First-principles data

formula & symmetry & case & experimental value & method & remark & formation enthalpy [eV per atom] \\
\hline
LiZnInF6 & P42nm & - & - & r²SCAN & - & -2.83 \\
Cr2Rh2C & R-3m & - & - & MACE-MPA-0 (machine-learned potential) & - & -0.14 \\
SrCaY4O8 & F-43m & - & - & HSE06 & - & -3.53 \\
LaAg8Al4 & I4/mmm & - & - & r²SCAN & - & -0.22 \\
Mg3RhPt2 & P-3m1 & - & - & r²SCAN & - & -0.80 \\
Ca2RuCu3O6 & C2/m & - & - & r²SCAN & - & -1.69 \\
SrBaF4 & R-3m & - & - & r²SCAN & - & -4.22 \\
RbYNiS3 & P21/m & - & - & r2SCAN+rVV10 & - & -1.54 \\
Li2CeSnCl8 & P-1 & - & - & r2SCAN+rVV10 & - & -1.92 \\
K2Tl2Te2Se & C2/m & - & - & r2SCAN+rVV10 & - & -0.71 \\
CdZnGe2Sb4 & I-4 & - & - & LDA & - & 0.04 \\
Cs2GeClBr3 & Immm & - & - & WC & doubtful: it includes the strain energy of another functional's geometry & -1.48 \\
HfZrTi2Ge2 & P4mm & 1/1 superlattice & - & rMS-RPBEl & doubtful: it includes the strain energy of another functional's geometry & -0.75 \\
ScAl5N6 & P31m & - & - & PBEsol & - & -1.53 \\
covellite CuS & P63/mmc & - & formation enthalpy = -53 kJ/mol (hexagonal) & HSEsol & - & -0.28 \\
LiTbSe2 & R-3m & - & - & r²SCAN & - & -1.96 \\
Sr9In3O2 & P-3m1 & - & - & r²SCAN & - & -1.11 \\
CuIn2AsSe2 & I-4m2 & - & - & PET-OMat-S+D3(BJ) (machine-learned potential) & - & -0.30 \\
Mg8Ir2Pd & Immm & - & - & r²SCAN & - & -0.36 \\
Ru2CoAl3 & P4/mmm & - & - & optB88-vdW & - & -0.63 \\
Rb2TiBr4Cl2 & I4/mmm & - & - & PET-OMat-S (machine-learned potential) & - & -1.76 \\
Ba4Ir2CuZn & P-6m2 & - & - & r2SCAN+rVV10 & - & -0.21 \\
Sr & R-3m & - & - & r²SCAN & - & -0.02 \\
HgZnTe2 & I-42d & - & - & r²SCAN & - & -0.38 \\
K2SrCdSb2 & Pmc21 & - & - & r2SCAN+rVV10 & - & -0.78 \\
FePtAl2 & Fm-3m & - & - & r²SCAN & - & -0.69 \\
EuCu9Sn4 & I4/mcm & - & - & PBE+U & - & -0.14 \\
WTiS2Se2 & P3m1 & - & - & LAK & doubtful: it includes the strain energy of another functional's geometry & -0.86 \\
CsKCeBr6 & P-31c & - & - & r2SCAN+rVV10 & - & -1.88 \\
LiBa2AgAs2 & P-6m2 & - & - & HSE06 & doubtful: it includes the strain energy of another functional's geometry & -1.03 \\
Mg9InAl2 & P4/mmm & - & - & SevenNet-0 (machine-learned potential) & - & -0.02 \\
In4GaSb5 & I-4 & - & - & r2SCAN+SOC & doubtful: it includes the strain energy of another functional's geometry & -0.24 \\